DFT results

HSE predicts that a neutral Pd vacancy (next to 12 Pd) in TaPd7 in C2/m (32-atom cell, Pd-rich) (remark: doubtful: it includes the strain energy of another functional's geometry) has an E<sub>form</sub> of 1.54 eV.
r²SCAN predicts that a neutral vacancy on the selenium sublattice (site 1 of 3) in Ag3 Bi1 Se4 in Pmn2<sub>1</sub> (32-atom cell, from the pure elements) (remark: doubtful: a reported test of magnetic order or of stability may not show what is said of it) has an E<sub>form</sub> of -0.06 eV.
r²SCAN predicts that a neutral As vacancy in chalcopyrite CdSiAs2 in I-42d (As-rich) has an E<sub>form</sub> of 2.68 eV.
optPBE-vdW predicts that a neutral vacancy on the tin sublattice (site 1 of 3) in Si13 Sn3 in Cm (48-atom cell, Si-rich) (remark: doubtful: it includes the strain energy of another functional's geometry) has an E<sub>form</sub> of 2.10 eV.